With r2SCAN+rVV10, we obtain for LiGaP2Se6 [P-31c] a hole effective mass mh* in the (001) plane of 0.67 m_0.
With r²SCAN, we obtain for SrAgRhF6 [P312] a hole effective mass along [001] of 14 m_0.
With r²SCAN, we obtain for silver tantalate [R-3c] a hole effective mass mh* in the (001) plane of 2.3 m_0 and a hole effective mass along [001] of 3.7 m_0.
Calculations on PbSnIBr3 [Cmcm] with r2SCAN+rVV10 yield a hole effective mass along b of 1.8 m_0, a mh* along a of 1.9 m_0 and a hole effective mass along [001] of 2.4 m_0.